Computed values

formula, space group, system, theory, remark, result
B2CuMg2Pt5, "P4/mbm, #127", -, DFT (r2SCAN), -, states at Fermi level with spin-orbit coupling 0.17 per eV per atom; cohesive energy with spin-orbit coupling 5.08 eV/atom
Cd2IP3, "C2/c, #15", -, DFT (r2SCAN), -, field gradient Vzz (Cd) -13.1 ×10²¹ V/m²; field gradient's asymmetry (Cd) 0.97; field gradient Vzz (I) -21.3 ×10²¹ V/m²; field gradient's asymmetry (I) 0.15; quadrupole coupling size (I) 355 MHz; highest NQR line (I) 106 MHz
CaSeO3, P21/c, "Sb substituting for Se, 1 in 8", r²SCAN+D4, -, net spin moment of the cell 1 μB; largest spin moment on one atom 0.167 μB
CdCrF6K, "P-31c, #163", -, r²SCAN+U, -, hole mass (in the ab plane) 40 m_e
PdZnZr6, "I4/mmm, #139", -, DFT (r2SCAN), -, "London penetration depth without defects in r2SCAN, with any correction for spin-orbit coupling 87 nm; coherence length without defects in r2SCAN, with any correction for spin-orbit coupling 368 nm; product of λ and the phonons' mean square energy in r2SCAN, with any correction for spin-orbit coupling 88 meV²; logarithmic mean energy of the phonons that couple in r2SCAN, with any correction for spin-orbit coupling 7.9 meV"
CrI6LiRb2, "P-3m1, #164", -1.5% (0001) biaxial strain, hybrid DFT (HSE06), -, calculated band gap 1.86 eV
Al8Lu3Tm, "R3m, #160", -, DFT (r2SCAN), -, shear modulus 73 GPa; Young's modulus 172 GPa
PSe2Te3Y6, "C2/m, #12", -, r²SCAN+rVV10, -, unscreened plasma energy of free electrons 3.03 eV; least unscreened plasma energy over polarisations 1.92 eV; lowest plasmon 16.33 eV; plasmonic quality −ε1/ε2 at 633 nm 0.20; sunlight absorbed by an opaque piece 54 %; daylight through a 10 nm film 59 %
As2Hf3Sb2Zr, "P3m1, #156", -, DFT (r2SCAN), -, energy of formation -0.98 eV/atom
ZrFe3Ge2, Pmmn, "wavelength: 633, thickness: 10", DFT (r2SCAN), -, redness a* less yellowness b* -2.2
AgAu5Pt2, "I4/mmm, #139", -3% [110] uniaxial strain, DFT (LDA), -, density of states within about 0.2 eV of the Fermi level 0.427 states/eV per atom
SiSn, I-4, +0.8% biaxial strain in the (001) plane, GLLB-SC, -, hole mass (harmonic mean over directions) 0.128 m_e
F4MnZn, "Pnc2, #30", -, DFT (r2SCAN), not the ground state, shear modulus (Hill average) 28.75 GPa; Young's modulus (Hill average) 78.40 GPa; largest spin moment on one atom 4.398 μB; energy relative to the P-1 structure -1.13 meV/atom; Poisson's ratio (Hill average) 0.363; longitudinal speed of sound in a polycrystal 5.451 km/s
Ga3IrY, "P2_1/m, #11", -, DFT (r2SCAN), -, resistivity times mean free path along worst axis 37.7 ×10⁻¹⁶ Ω m²
CuS7SiY3, "P6_3, #173", "Cu on the Y site (Cu_Y), growth conditions most conducive to defect formation", r²SCAN with HSE06 band edges, -, formation energy with Fermi level at valence band top (charge -1) 2.60 eV; formation energy with Fermi level at valence band top (charge -2) 3.97 eV
Bi2KRbSn2, "P3m1, #156", -, r²SCAN+rVV10, -, energy of formation -0.35 eV/atom
CsK2P2Pt3, "R-3m, #166", -, r²SCAN+rVV10, -, unscreened plasma energy of free electrons 2.57 eV; least unscreened plasma energy over polarisations 1.48 eV; sunlight absorbed by an opaque piece 60 %; width of hyperbolic range 0.00 eV; mean interband ε2 from 800 to 2500 nm 14
Ca2NCl (calcium nitride chloride), "R-3m, #166", T/K = 600, DFT (r2SCAN), -, frequency below which heat is carried (50%) 111 cm-1; frequency below which heat is carried (90%) 244 cm-1
KOs2O8, P-1, -, r²SCAN+rVV10, -, states at Fermi level with spin-orbit coupling 0.36 per eV per atom; cohesive energy with spin-orbit coupling 4.88 eV/atom
LaPdSn2, Cmcm, "(001) surface, 6.9 Å film", r²SCAN+SOC, doubtful: it includes the strain energy of another functional's geometry, surface energy 0.91 J/m2
Co4Ge2ScSn4, "I-42m, #121", -, DFT (r2SCAN), -, net moment 0.10 μB/atom
Zn0.625Mg0.375S0.9375Te0.0625/AlGaAs (Al fraction 0.4375) heterostructure on GaAs(110), -, -, HSE06 + SOC, -, hole barrier from the first layer into the second -1.29 eV; calculated first layer's gap 2.84 eV; calculated second layer's gap 1.92 eV
N2NaNb, "R-3m, #166", -, hybrid DFT (HSE06), -, calculated least direct gap 2.22 eV
Sb2S3, C2/m, "F on S's site, site 4i at 0.43 0 0.66", DD-RSH-CAM, -, transition level above valence band (+1/-1) 1.56 eV; transition level below conduction band (+1/-1) 0.19 eV
Ac3O4I, P4/mmm, -, DFT (r2SCAN), -, field gradient Vzz (O) -0.87 ×10²¹ V/m²; field gradient's asymmetry (O) 0.10; quadrupole coupling size (O) 0.538 MHz; highest NQR line (O) 0.161 MHz; field gradient Vzz (I) -2.57 ×10²¹ V/m²; field gradient's asymmetry (I) 0.00
AlCr3Mn2Se8, "R-3m, #166", -, HSE12, -, calculated widest gap near the Fermi level 1.457 eV; calculated gap between filled and empty levels 1.457 eV; largest spin moment on one atom 4.550 μB
Ga4PAs2Sb, I-4, -, r²SCAN+rVV10+SOC, -, hole mass (harmonic mean over directions) 0.113 m_e
Ag2Cr3NbS8, "P2/m, #10", -, DFT (r2SCAN), -, hole mass (at 7° from a) 0.24 m_e; hole mass (at 7° from the normal to the ab plane) 0.73 m_e; hole mass (along b) 0.85 m_e
C4FeK2O4, "Fddd, #70", -, DFT (r2SCAN), -, elastic constant (C44) 6.1 GPa; elastic constant (C55) 7.0 GPa; elastic constant (C66) 13.4 GPa
CaWO4, I41/a, -, LAK, -, calculated band gap 4.76 eV
Au4Yb, "I4/m, #87", -, DFT (r2SCAN), -, "sizes of spin moments (with spin-orbit coupling, Yb) 0.21 μB"
NiO (nickelous oxide), "Fm-3m, #225", -, hybrid DFT (HSE06), -, free path beyond which half of the heat is carried at 300 K by the Boltzmann equation in HSE06 165.3 nm; share of the heat-carrying phonons' scattering that is by four-phonon collisions at 300 K by the Boltzmann equation in HSE06 10.0 %